First-principles data

Crystal & Space group & Method & Remark & Enthalpy of formation [eV per atom] & experimental value \\
\hline
SrSb4 & P21/c & PET-MAD-S 1.6 (machine-learned potential) & - & -0.39 & - \\
Bi$_{2}$FeTiO$_{6}$ & C2/c & r2SCAN+U & - & -1.97 & - \\
Fe$_{9}$Al$_{2}$Ga & Immm & DFT-PBEsol & - & -0.17 & - \\
Ag2CdSiSeS3 & Pmn21 & HSE06+D3 & - & -0.52 & - \\
CaMgCu$_{2}$Al$_{2}$ & P$\bar{3}$m1 & DFT (LDA) & doubtful: it includes the strain energy of another functional's geometry & -0.20 & - \\
WMn$_{2}$ & P6$_{3}$/mmc & DFT-r2SCAN & - & 0.10 & - \\
Eu2ZnGe2OS6 & P-421m & DFT-PBEsol & - & -1.27 & - \\
In$_{5}$Ga$_{4}$Sn$_{2}$ & C2/m & DFT-r2SCAN & - & 0.09 & - \\
V2Te2O7F2 & P-1 & r2SCAN+U+rVV10 & - & -1.99 & - \\
vacancy-ordered double perovskite potassium hexachlorotitanate(IV) & - & TM & doubtful: it includes the strain energy of another functional's geometry & -1.93 & formation enthalpy -1747 kJ/mol \\
Mo$_{2}$RhNi & Pmmm & BEEF-vdW & - & -0.07 & - \\
Ga$_{2}$Al$_{2}$As$_{3}$Sb & C2 & PET-OMAD-S+D3(BJ) (machine-learned potential) & - & -0.23 & - \\
VBSe & R$\bar{3}$m & rVV10 & - & -0.66 & - \\
Ca$_{2}$MgMn$_{2}$O$_{8}$·2H$_{2}$O & P$\bar{1}$ & r2SCAN+U & - & -1.97 & - \\
LaAcCuS$_{4}$ & P2$_{1}$/m & DFT-r2SCAN & - & -1.89 & - \\
uranium trisilicide & Pm$\bar{3}$m & DFT-r2SCAN & - & -0.31 & formation enthalpy -31.2 kcal/mol (298 K) \\
BaAg$_{2}$MnS$_{4}$ & I222 & DFT-r2SCAN & doubtful: it includes the strain energy of another functional's geometry & -0.90 & - \\
Ti$_{4}$CrMoCo$_{2}$ & P4/mmm & DFT-PBEsol & - & -0.24 & - \\
LaCuTe$_{2}$ & P2$_{1}$/c & r2SCAN+rVV10 & - & -1.19 & - \\
V$_{3}$GaN & Cmcm & DFT-HSE06 & - & -0.76 & - \\
MnFe$_{3}$Sn$_{2}$(PO$_{4}$)$_{6}$ & R3 & r2SCAN+U & - & -2.18 & - \\
Ta$_{3}$Al$_{2}$ & P4/mbm & DFT (LDA) & doubtful: it includes the strain energy of another functional's geometry & -0.19 & - \\
Cu$_{2}$SnSiH$_{12}$ & P$\bar{1}$ & DFT-r2SCAN & - & 0.31 & - \\
RbPdNpSe$_{3}$ & P2$_{1}$/m & r2SCAN+rVV10 & - & -1.28 & - \\
Na3Tl(NO3)4 & R32 & DFT-r2SCAN & - & -0.88 & - \\
Mg2Zr2Ag & I4/mmm & DFT-PBEsol & - & -0.11 & - \\
SnP7 & P21/c & DFT-r2SCAN & - & 0.00 & - \\
Hf$_{4}$Si$_{3}$Ge & Pm & DFT-r2SCAN & - & -0.81 & - \\
CsSrRhF$_{6}$ & Imma & DFT-r2SCAN & - & -2.92 & - \\
Dy$_{3}$PbC & Pm$\bar{3}$m & DFT-r2SCAN & - & -0.72 & - \\
Cd$_{2}$Pb$_{8}$Se$_{3}$STe$_{6}$ & Pm & DFT-r2SCAN & doubtful: the cells may differ in a second way, such as a distortion that only some of them made, so their differences needn't come from the stated change & -0.48 & - \\
Zr$_{2}$ZnGe & P4/mmm & optB88-vdW & doubtful: it includes the strain energy of another functional's geometry & -0.35 & - \\